We ran DFT (r2SCAN) on IrV9 in C2/m, #12 and found that its Re(ε) at 633 nm is -1.7 and its imaginary part of the relative permittivity at 633 nm is 28. We ran DFT (r2SCAN) on Ga3Y2La3O12 in Ia-3d, #230 (T = 600 K) and found that its Λ_median of heat-carrying phonons is 35 nm, its median vg of heat-carrying phonons is 3.0 km/s and its median relaxation time of heat-carrying phonons is 8.5 ps. We ran DFT (r2SCAN) on the (10-10) surface plane of Cd2Gd in P6/mmm, #191 (top layer Cd, then Gd) and found that its magnetic moment within the atomic spheres of the uppermost Gd atoms is 7.53 Bohr magnetons. We ran r2SCAN+rVV10 on C30H30Dy2N2O16 in P-1, #2 and found that its shear elastic modulus is 10.1 GPa, its Young modulus is 26.7 GPa, its Poisson ratio (ν) is 0.32, its ρ is 2.13 g cm⁻³, its hydrostatic bulk modulus is 18.4 GPa and its universal elastic anisotropy index is 9.4. When TiIn3Sc3Se8 in R-3m, #166 is calculated with r2SCAN+rVV10, the C11 is 90.2 GPa, the C12 is 22.1 GPa, the C13 is 19.3 GPa, the C33 is 61.5 GPa, the C44 is 27.0 GPa and the C14 is -9.6 GPa. When RuCu2Te3 in Pmn2_1, #31 (nonmagnetic calculation) is calculated with r2SCAN+rVV10, the atomic volume is 20.5 Å³/atom. When the (112) surface of GdCuAs2 in P4/nmm is calculated with DFT (r2SCAN), the work function Φ is 4.18 eV. When Na2LiN3H6 in P4_2/m, #84 is calculated with DFT (r2SCAN), the band center of the strongest IR absorption is 178 cm⁻¹, the highest infrared intensity among the vibrational modes is 289 km/mol, the infrared intensity sum is 2613 km/mol and the max. polar LO freq. is 3499 cm⁻¹.